crystal  space group  method  remark  result
Dy2PtSi3  Fmmm  r2SCAN meta-GGA  4f moments left out  net moment per formula unit 0.00 μB
LaCu2Au4  Pc  r2SCAN meta-GGA  -  net moment 0.00 μB/formula unit
MnO(OH)  Pnma  r²SCAN+U  -  net magnetic moment 0.00 μB per formula unit
Na4NiOF4  P4/nmm  r2SCAN meta-GGA  -  magnetic moment 0.00 μB/formula unit